Computed values

## monoclinic AgLiP2S6 in C2/c
r2SCAN meta-GGA results
hole mass (at 29° from [101]): 0.96 m_e
hole mass (at 11° from [10−1]): 2.4 m_e
hole mass (along b): 8.3 m_e

## monoclinic AsFHg2O4 in C2/c, As vacancy (VAs)
r2SCAN with HSE06 band edges results
remark: further charges may be stable
transition level above valence band (+3/+2): 0.29 eV
transition level below conduction band (+3/+2): 1.91 eV
transition level above valence band (+2/0): 1.54 eV
transition level below conduction band (+2/0): 0.66 eV
transition level above valence band (0/-1): 1.82 eV
transition level below conduction band (0/-1): 0.39 eV

## orthorhombic BaCa3Ni in Pmn21
r2SCAN+rVV10 results
field gradient Vzz (Ba): 1.84 ×10²¹ V/m²
field gradient's asymmetry (Ba): 0.07
quadrupole coupling size (Ba): 10.5 MHz
highest NQR line (Ba): 5.25 MHz
field gradient Vzz (Ni): 3.61 ×10²¹ V/m²
field gradient's asymmetry (Ni): 0.14

## tetragonal InLiPdZr in P4/nmm, using the LiZrNiIn cell parameters
HSE06 hybrid DFT results
density of states within about 0.2 eV of the Fermi level: 0.376 states/eV per atom

## tetragonal Fe5Hf4Nb in P4/mmm, ferromagnetic order
DFT (PBEsol) results
density of states within about 0.4 eV of the Fermi level: 0.672 states/eV per atom
spin polarisation near the Fermi level: 27.46 %
largest spin moment on one atom: 0.661 μB

## orthorhombic NSc4SiSn in Cmcm
r2SCAN meta-GGA results
electrons per atom (filled shells, Si 3p): 3.5
band centre from the Fermi level (filled shells, Si 3p): -2.36 eV
electrons per atom (filled shells, N 2p): 4.2
band centre from the Fermi level (filled shells, N 2p): -4.64 eV

## monoclinic AgBa12Pt5 in C2/m
r2SCAN+rVV10 results
nearest neighbours (Ba–Pt): 3.11 Å
nearest neighbours (Ba–Ag): 3.30 Å

## trigonal CsPb2RbSb2 in P3m1
r2SCAN shifted to the HSE06 gap+SOC results
computed onset above band gap: 0.04 eV
onset of direct absorption at 10 per μm: 1.24 eV
direct absorption at 589 nm: 28 per μm
efficiency of an ideal solar cell 0.5 μm thick by direct absorption: 6.4 %

## Ta2MnCo3 in P63/mmc
r2SCAN+rVV10 results
computed band gap: 0.00 eV

## rhombohedral AsB2Ga2N3 in R3m
PET-OMAD-S (machine-learned potential) results
elastic constant C11: 137.4 GPa
elastic constant C12: 270.7 GPa
elastic constant C13: 76.32 GPa
elastic constant C33: 461.6 GPa
elastic constant C44: 77.96 GPa

## V2O5 in Cc
r2SCAN meta-GGA results
largest Pockels coefficient: 16.6 pm/V
largest n3r: 195 pm/V
largest n3r over the permittivity along the field: 8.93 pm/V

## monoclinic FeOSe2Y in C2/m
AM05 results
density of states within about 0.4 eV of the Fermi level: 0.765 states/eV per atom
spin polarisation near the Fermi level: -67.93 %
largest spin moment on one atom: 1.566 μB

## tetragonal N2TaTi2 in P4/nmm
r2SCAN meta-GGA results
net magnetic moment: 0.00 μB/atom

## monoclinic Br8LiPu2Rb in P2/m
r2SCAN+rVV10 results
site moments (Pu): 4.79 μB

## rhombohedral Ca3O8V2 in R-3m
r2SCAN meta-GGA results
electron density of states mass: 5.2 m_e
effective density of conduction states at 300 K: 2.9e+20 per cm³
distance to the next conduction band: 0.24 eV
hole mass: 2.5 m_e
hole density of states mass: 4.0 m_e
effective density of valence states at 300 K: 2e+20 per cm³

## MgCrF6 in R-3, (01-12) surface, ending in F over 2 F, from the bulk band edges
r2SCAN+U results
surface ionization energy: 9.04 eV

## V3Zn2 in I4/mmm
r2SCAN meta-GGA results
bulk modulus: 120 GPa

## B2CaO4-I, T/K = 300
r2SCAN meta-GGA results
frequency below which heat is carried in 100 nm grains (90%): 835 cm-1

## MnFeCo2 in P4/mmm, Ni substituting for Fe, 12.5% Ni
r2SCAN meta-GGA results
lattice constant a: 4.023 Å
lattice constant c: 2.839 Å
mean distance from the doped site to its 8 nearest neighbours: 2.456 Å
change in volume per atom: 0.051 %

## F-43m InAs(111)A on Fm-3m Li2O(111)
r2SCAN+rVV10 results
work of separation: 0.533 J/m²
shortest distance across: 2.42 Å
interface dipole: 1.77 eV

## monoclinic CoMn5 in C2/m
r2SCAN+SOC results
orbital moments (spins along b, Co): 0.050 μB

## RhSbAs in P21/c, Si on As's site
r2SCAN with HSE06 band edges results
transition level above valence band (0/-1): 0.01 eV
transition level below conduction band (0/-1): 0.58 eV

## MgMnPdPt in I-4m2
r2SCAN meta-GGA results
electrons per atom (filled shells, Mn 3d): 5.5
band centre from the Fermi level (filled shells, Mn 3d): -3.48 eV
electrons per atom (filled shells, Pd 4d): 9.5
band centre from the Fermi level (filled shells, Pd 4d): -3.46 eV
electrons per atom (filled shells, Pt 5d): 9.3
band centre from the Fermi level (filled shells, Pt 5d): -3.64 eV

## monoclinic K2Li2O4Zr in C2/m
r2SCAN meta-GGA results
quadrupole coupling size (Li): 0.087 MHz
highest NQR line (Li): 0.049 MHz
field gradient Vzz (Zr): 10.6 ×10²¹ V/m²
field gradient's asymmetry (Zr): 0.50
quadrupole coupling size (Zr): 45.2 MHz
highest NQR line (Zr): 13.0 MHz